DFT results

## Mg<sub>8</sub>TcCd<sub>8</sub>Sn<sub>15</sub>As<sub>32</sub> in P-4
r2SCAN+rVV10 results
volume of the unit cell: 1756 Å³
number of atoms in the cell: 64

## HgI in Cmme
HSE06+D3(BJ) results
volume of the unit cell: 289.0 Å³
number of atoms in the cell: 8

## ZrVC<sub>2</sub> in P4/mmm
PET-OMAD-S (machine-learned potential) results
volume of the unit cell (Z = 1): 43.32 Å³

## Hg<sub>4</sub>Se<sub>3</sub>Te in Pmm2
PET-MAD-S 1.6 (machine-learned potential) results
volume of the unit cell (8 atoms): 249.3 Å³

## Ca<sub>4</sub>Zn<sub>3</sub>Ga<sub>5</sub> in Pm
DFT-r2SCAN results
volume of the unit cell: 248.6 Å³
number of formula units Z: 1

## WIrRu2O8 in P2/m
PET-OMat-S (machine-learned potential) results
volume of the unit cell: 133.4 Å³
number of formula units Z: 1

## CeAu₂In in Fm3̄m, no. 225
PET-OMat-S (machine-learned potential) results
volume of the unit cell (16 atoms): 360.7 Å³

## In2Al in I4/mcm
DFT-r2SCAN results
volume of the unit cell: 280.2 Å³
number of atoms in the cell: 12